| compound | space group | method | result |
|---|---|---|---|
| Ba₆PtAgIn | P312 | r²SCAN | unit cell volume (Z = 1) 454.9 Å³ |
| Ru₂PtNiAl₄ | R3̄m | GGA-PBE | unit cell volume (hexagonal axes, 24 atoms) 320.9 Å³; volume per atom 13.37 Å³ |
| Hf₅CuZn₄ | P4/mmm | r²SCAN | unit cell volume 174.8 Å³; number of atoms in the cell 10 |
| Eu₂GaSi₃ | P3̄m1 | r²SCAN | unit cell volume (12 atoms) 254.9 Å³ |
| zeta′-Au₅Sn | - | GGA-PBEsol | unit cell volume (hexagonal axes) 321.5 Å³; number of atoms in the cell 18; volume per atom 17.86 Å³ |
| Mg₄GeSe₄S | Cm | GGA-PBEsol | unit cell volume (Z = 2) 401.5 Å³ |
| alpha-cristobalite SiO2 | P41212 | SevenNet-l3i5 (machine-learned potential) | unit cell volume (12 atoms) 184.9 Å³ |
| RhCu₂Al₃ | Fmm2 | r²SCAN | unit cell volume 328.9 Å³; number of atoms in the cell 24 |
| Li₃PdSc₃O₈ | R3̄m | r²SCAN | unit cell volume (hexagonal axes, 45 atoms) 478.8 Å³; volume per atom 10.64 Å³ |
| NbAg₃ | P4/nmm | HSE | unit cell volume (8 atoms) 143.9 Å³; volume per atom 17.98 Å³ |
| Ti3C2N | Immm | PET-OMAD-S (machine-learned potential) | unit cell volume 116.0 Å³; number of atoms in the cell 12 |
| Mg₂CdAs₂ | I4̄2d | r2SCAN+rVV10 | unit cell volume 488.0 Å³; number of atoms in the cell 20; volume per atom 24.40 Å³ |
| Au4ZnAl2 | Pbam | r²SCAN | unit cell volume 248.4 Å³; number of formula units Z 2 |
| YAl2N3 | Cmc21 | PET-OMAD-S (machine-learned potential) | unit cell volume 296.6 Å³; number of atoms in the cell 24; volume per atom 12.36 Å³ |
| L12 PdPt₃ | - | GGA-PBE | unit cell volume 61.93 Å³; number of formula units Z 1; volume per atom 15.48 Å³ |
| Cd₃HgSe₄ | I4̄2m | r²SCAN | unit cell volume (16 atoms) 464.3 Å³; volume per atom 29.02 Å³ |
| ScOsO₄ | P2₁/c | r²SCAN | unit cell volume (Z = 2) 137.0 Å³ |
| CS₂ | Cmce | r2SCAN+D4 | unit cell volume 313.1 Å³; number of atoms in the cell 12 |
| half-Heusler MnPtSn | F4̄3m | PET-OMat-S (machine-learned potential) | unit cell volume (Z = 4) 239.6 Å³ |
| CrBiO₄ | Cmcm | GGA-PBE | unit cell volume (Z = 4) 317.0 Å³ |
| Hf₂AgIn | P4/mmm | rSCAN | unit cell volume (4 atoms) 80.64 Å³; volume per atom 20.16 Å³ |
| Sr₂SnTiO₆ | P4/mmm | PBE+rVV10L | unit cell volume (Z = 1) 129.7 Å³ |
| CsKRb₂Mg₄As₄ | I4mm | HSE | unit cell volume 699.9 Å³; number of formula units Z 2; volume per atom 29.16 Å³ |
| InAlTe₃ | Cm | r²SCAN | unit cell volume 794.0 Å³; number of formula units Z 4 |